crystal & space group & method & result \\
\hline
ZrCrFe & C2/m & r²SCAN & density of states at the Fermi energy 0.69 per eV per atom \\
Sb$_2$S$_2$Te & R3m & rev-vdW-DF2 & crystal density 5.410 g/cm³; avg. NN distance r$_{NN}$ 2.846 Å; cell length a 4.045 Å; unit-cell edge length c 28.29 Å; shortest distance between antimony and a neighbouring atom 2.720 Å \\
BaNi$_2$Ga & R$\bar{3}$m & r²SCAN & Bader volume averaged over Ba sites 28.9 Å3; Bader volume averaged over Ni sites 17.4 Å3; Bader volume averaged over Ga sites 19.4 Å3 \\
CaMgTi2O6 & R3 & r²SCAN & Ti 3d electron count per atom (filled states) 2.0; occupied Ti 3d band center relative to the valence band maximum -2.63 eV; O 2p electron count per atom (filled states) 5.1; occupied O 2p band center relative to the valence band maximum -1.81 eV \\